DFT results

Q: What does r²SCAN, Reuss's bound at 300 K give for β-Ga₂O₃ (C2/m)?
A: The bulk modulus in the Reuss approximation at T = 300 K from the r2SCAN meta-GGA is 176.0 GPa.
Experimentally, it has a bulk modulus of 202 GPa (β).

Q: What does DFT-PBEsol give for a Li-for-Pd substitution (Li_Pd) in Ti₂Pd₂Ni₂InAl (P4̄m2) (1-in-8 replacement)?
A: The substitution energy is 1.04 eV.

Task: estimate the DFT-r2SCAN result for a neutral Te vacancy defect (v_Te) in SrGeTeO₆ (P312) (at the Te-rich extreme).
Answer: defect formation energy 10.76 eV

Task: estimate the r²SCAN + spin-orbit coupling result for CaGaN (P4/nmm) (remark: The undoped crystal's own electrons and holes change the coefficient by 10 μV/K or more up to 10²¹ per cm³ at 300 K, up to 10²¹ at 600 K and up to 10²¹ at 900 K, and the second set's often at heavier doping and lower temperature too. Those values, of which some even have their sign reversed, hang on the overlap, and on giving electrons and holes the same relaxation time. r2SCAN can close a real gap. HSE06 gives these bands no gap).
Answer: intrinsic a-axis conductivity per unit relaxation time (σa/τ) at T = 300 K 510 ×10¹⁸ per Ω m s, intrinsic a-axis conductivity per unit relaxation time (σa/τ) at T = 600 K 510 ×10¹⁸ per Ω m s, intrinsic a-axis conductivity per unit relaxation time (σa/τ) at T = 900 K 510 ×10¹⁸ per Ω m s, intrinsic c-axis conductivity normalised by the relaxation time τ at 300 K 75 ×10¹⁸ per Ω m s, intrinsic c-axis conductivity normalised by the relaxation time τ at 600 K 75 ×10¹⁸ per Ω m s and intrinsic c-axis conductivity normalised by the relaxation time τ at 900 K 74 ×10¹⁸ per Ω m s

Task: estimate the DFT-r2SCAN result for Ag₂RhV₂S₆ (P1̄).
Answer: shortest V–S bond length 2.26 Å, shortest Ag–S bond length 2.36 Å and shortest Rh–S bond length 2.36 Å

Task: estimate the r²SCAN+rVV10 result for AgNpCl₆ (C2/m).
Answer: energy above the convex hull 17 meV per atom, cohesive energy per atom 3.56 eV per atom, theoretical density 4.35 g cm⁻³ and SOC-corrected formation energy -1.577 eV per atom

Q: What does HSE06 with r²SCAN's spin-orbit shift give for the 2D heterostructure GaGeTe/SnSe₂ (remark: unreliable, as it has next to no gap)?
A: The theoretical energy gap of SnSe₂ is 1.452 eV and the theoretical energy gap of GaGeTe is 1.585 eV.

Task: estimate the DFT-r2SCAN result for a neutral O vacancy defect (v_O) in Bi₅Ru₂O₁₂ (C2/m) (8j site at (0.15, 0.25, 0.08), O-rich conditions).
Answer: defect formation energy 1.97 eV

Task: estimate the DFT-HSE06 result for Rb₂Sr₂Ca₅ (P3̄m1).
Answer: theoretical energy band gap 0.00 eV

Task: estimate the r²SCAN+rVV10 result for amorphous Si87O7C6 at 2.470 g/cm³ (remark: a learned potential made the glass).
Answer: constant-volume specific heat (harmonic approximation, 500 K) 0.851 kJ/(kg K) and constant-volume specific heat (harmonic approximation, 600 K) 0.878 kJ/(kg K)

Q: What does r²SCAN+rVV10 give for bilayer Mg2Ga2Se5 (remark: this method failed a lab check: work of separation)?
A: The W_sep is 0.255 J/m^2.

Task: estimate the DFT-r2SCAN result for Be₄Zn₃B₁₂ (Pm3̄n).
Answer: formation enthalpy 0.29 eV per atom

Task: estimate the DFT-r2SCAN result for K₂UTiS₆ (Cm).
Answer: hole effective mass along b 0.42 m0, effective mass of holes in the a direction 0.55 m0 and hole effective mass perpendicular to the ab plane 15 m0

Task: estimate the r²SCAN+rVV10 result for the Bi(0001)/Ga₂O₃(010) (β-gallia structure) interface (remark: this method failed a lab check: a work of adhesion's change between two substrates).
Answer: ideal work of separation 0.560 J/m^2, Wad (capped at 2γ_metal) 0.559 J/m^2 and θc 37.2 deg

Q: What does DFT-r2SCAN give for Ir₃Pd (I4/mmm)?
A: The Re(ε) at 633 nm is -28 and the imaginary relative permittivity (2nk) at 633 nm is 35.

Q: What does DFT-r2SCAN give for HfNi₂Al₅ (I4/mmm)?
A: The bare Drude plasma energy is 4.30 eV, the smallest principal Drude plasma energy ħω_p is 2.93 eV, the lowest bulk plasmon energy is 17.35 eV, the fraction of incident sunlight absorbed by an opaque specimen is 44 %, the daylight transmission at 10 nm thickness is 23 % and the hyperbolic spectral bandwidth Δ(ħω) is 0.00 eV.

Task: estimate the DFT-r2SCAN result for TaNiGe (Pnma).
Answer: shear modulus μ 83 GPa and tensile modulus 221 GPa

Q: What does r²SCAN+rVV10 give for Cs₂S(001) (Pnma) covered by TiC(100) (Fm3̄m) (remark: this method failed a lab check: work of separation)?
A: The ideal work of separation is 0.44 J/m^2.

Q: What does DFT-r2SCAN give for Ta₃Zn (P4/nmm)?
A: The theoretical density is 14.67 g cm⁻³, the energy above the lowest-energy combination of other phases is 144 meV per atom, the cohesive energy per atom is 6.27 eV per atom and the N(EF) is 0.61 per eV per atom.

Task: estimate the DFT-r2SCAN result for Nd₂RuOsP₂O₂ (P4̄m2).
Answer: DOS(EF) (with SOC) 0.20 per eV per atom

Q: What does SevenNet-0 (machine-learned potential) give for TaSiC₂ (R3m)?
A: The incompressibility is 196 GPa.

Q: What does r²SCAN+rVV10 give for Rb₂Zn₂AsP (P6̄m2)?
A: The energy above the convex hull is 7 meV per atom, the cohesive energy per atom is 2.49 eV per atom and the theoretical density is 4.22 g cm⁻³.

Task: estimate the r²SCAN+rVV10 result for Pb3GeTe3S (R3m).
Answer: atomic volume 32.1 Å³ per atom

Q: What does r²SCAN+rVV10 give for Tl₂NpCl₄F₂ (C2/m)?
A: The electron DOS mass mde is 11 m0, the CB effective density of states at 300 K is 9.6e+20 cm^-3, the energy of the next same-spin conduction band above the lowest conduction band is 0.00 eV, the energy offset to the CBM of the other spin channel is 0.38 eV, the effective mass of holes is 32 m0 and the mdh* is 12 m0.